Computed values

DFT (r2SCAN) gives tetragonal Ba3TiNb4O15 [P4bm, no. 100] an average QTAIM charge of Ba of 1.64 e, an average QTAIM charge of Ti of 2.32 e, an average QTAIM charge of Nb of 2.87 e and an average QTAIM charge of O of -1.25 e.

BEEF-vdW gives rhombohedral MgPb3S3Se [R3m, no. 160] a computed band-gap energy of 0.54 eV.

r²SCAN+rVV10 shifted to the HSE06 gap predicts that monoclinic TlSc2I6 [C2/m, no. 12] has a computed E_onset − E_g of 0.19 eV, a direct absorption onset at α = 10 μm⁻¹ of 1.48 eV, a direct-transition absorption coefficient α(589 nm) of 0.21 per μm and a photovoltaic efficiency limit of a 0.5 μm film from direct optical transitions of 23.8 %.

DFT (r2SCAN) predicts that tetragonal LuSb2O4Cl [P4/mmm, no. 123] has an a-axis length of 3.745 Å and a c lattice constant of 8.755 Å.

hybrid DFT (HSE06) gives monoclinic LuYO2(O2) [Cm, no. 8] a computed minimum direct band gap of 5.94 eV and a computed E_g^SOC of 5.80 eV.

DFT (r2SCAN) gives monoclinic Na2BeSiO4 [P21/c, no. 14] a shear modulus G of 56 GPa and a Young's modulus (Y) of 140 GPa.

DFT (r2SCAN) gives orthorhombic MgCd2S3 [Cmc21, no. 36] (remark: signs depend on the cell's orientation) an optical-phonon contribution to the Pockels tensor element r33 of -0.72 pm/V, an optical-phonon contribution to the Pockels tensor element r23 of 0.40 pm/V, an optical-phonon contribution to the Pockels tensor element r42 of 0.37 pm/V, an optical-phonon contribution to the Pockels tensor element r51 of 0.34 pm/V and an optical-phonon contribution to the Pockels tensor element r13 of 0.31 pm/V.

DFT (r2SCAN) predicts that MgSc5S6 [C2/m] has a ΔE_f of -2.00 eV atom⁻¹.

DFT (r2SCAN) predicts that tetragonal KCdClF2 [P4/mmm, no. 123] has a mean atomic volume of 20.3 Å3/atom.

DFT (r2SCAN) gives L-Mg2NF a Fröhlich polaron constant α of conduction electrons of 1.55, an e⁻ polaron binding energy of 108 meV, a polaron-renormalized electron effective mass of 0.41 m₀, a dimensionless Fröhlich hole–phonon coupling constant of 3.88, a polaronic binding energy of a hole of 283 meV and an effective LO phonon energy ħω_LO of 68 meV.

r²SCAN+rVV10 predicts that NdMg2(111) covered by Cu3Sn(100) has a work of separation W_sep of 2.21 J/m², a minimum interfacial distance of 2.72 Å and a contact potential across the interface of 1.42 eV.

DFT (r2SCAN) predicts that cubic ScNi2Ga [Fm-3m, no. 225] has an ω_p of 5.4 eV, a root-mean-square Fermi velocity of 0.51 ×10⁶ m/s, a total DOS at the Fermi level (both spins) of 0.58 per eV per atom, a λ of 0.45, a transport e-ph coupling strength (λ_tr) of 0.51 and a λ_tr-weighted median phonon energy of 12 meV.